First-principles data

Compound & Space group & Method & Energy above the ground-state hull [meV/atom] & Energy of cohesion [eV atom⁻¹] & D(E$_F$) [per eV per atom] & Unenhanced Sommerfeld coefficient γ [mJ/(mol K²)] & Calculated density [g/cm³] & SOC-corrected formation energy [eV atom⁻¹] \\
\hline
Fe4Ni7Pt & P-1 & DFT (r2SCAN) & 75 & 4.84 & 0.73 & 20.8 & 10 & -0.093 \\
CoPd$_2$Pt & #123 & DFT (r2SCAN) & 58 & 4.68 & 0.90 & 8.44 & 13.74 & -0.020 \\